Computed values

Formula, Space group, System, Functional, Result
R-3 CaSnF6(01-12) on Pnma LaYO3(110), -, -, r2SCAN+rVV10 with HSE06 band edges, valence band lineup (CaSnF₆ measured from LaYO₃) -4.16 eV; conduction band lineup (CaSnF₆ measured from LaYO₃) -2.55 eV
InCdAgS₃, #8, -, PET-OMat-S (machine-learned potential), lowest optical phonon frequency at Γ (imaginary shown as negative) 34.60 cm⁻¹
Ag₂GeSe₂S, #36, -, r2SCAN+rVV10, ΔEf -0.22 eV per atom
Ag2AsSe2S, Cmc21, -, r2SCAN+rVV10, interband ε2 at 3 eV 8.2; interband ε2 at 5 eV 5.8
RuPb₃O₇, #65, -, DFT-r2SCAN, density of states at the Fermi energy including spin-orbit interaction 0.18 per eV per atom
C₆H₇K₂NO₉S, #2, -, r2SCAN+rVV10, energy above hull (E_hull) 279 meV/atom; E_coh per atom 4.63 eV per atom; theoretical density 1.95 g cm⁻³
Al₂Ir₃V, #123, -, DFT-r2SCAN, bulk modulus 256 GPa
Sc₄ZnC₂Bi, #187, -, DFT-r2SCAN, shear modulus of elasticity 49.6 GPa; E 126 GPa; lateral contraction ratio ν 0.27; theoretical density 5.54 g cm⁻³; inverse volume compressibility 87.9 GPa; universal anisotropy 0.27
FeAl₆(001)/PdTe(101̄0), -, -, r2SCAN+rVV10, work of interfacial separation 1.97 J m⁻²; d_min (film–substrate) 2.44 angstrom; work function of FeAl₆ minus that of PdTe -0.88 eV
VCaLiO₄, #63, T/K = 300, DFT-r2SCAN, lattice thermal conductivity along the a axis within a single 100 nm grain 4.5 W/m-K; lattice thermal conductivity along the b axis within a single 100 nm grain 3.4 W/m-K; intragranular κ_lat along the c axis (grain size 100 nm) 4.5 W/m-K
InTiZr₃, #63, -, DFT-r2SCAN, shear modulus of elasticity 41.4 GPa; E 109 GPa; lateral contraction ratio ν 0.32; theoretical density 6.69 g cm⁻³; inverse volume compressibility 99.3 GPa; universal anisotropy 1.4
C₁₀H₁₆Cl₄CoN₆O₂, #15, -, r2SCAN+rVV10, theoretical minimum vertical gap between the valence and conduction bands 2.13 eV
Ca3HfZrO7, I4mm, -, G0W0+BSE, Eb (lowest direct exciton) 0.552 eV; index of refraction at 589 nm (excitons included) 1.970
SrCaGe(001)/SnO₂(100), -, -, r2SCAN+rVV10, work of interfacial separation 2.43 J m⁻²; d_min (film–substrate) 1.99 angstrom; dipole potential step across the interface -3.28 eV
MnOCl₃, #136, -, DFT-HSE06, largest unsigned sphere-projected magnetic moment among manganese sites 2.62 μ_B; largest unsigned sphere-projected magnetic moment among oxygen sites 0.62 μ_B; largest unsigned sphere-projected magnetic moment among chlorine sites 0.19 μ_B
GaAu₂PtSc₄, #166, -, PET-OMat-S (machine-learned potential), "elastic stiffness constant C44 29.87 GPa; νH 0.351; speed of sound (longitudinal, polycrystalline) 4.011 km s⁻¹; transverse acoustic velocity vT in polycrystalline form 1.924 km s⁻¹; Debye characteristic temperature from elastic data 240.5 K"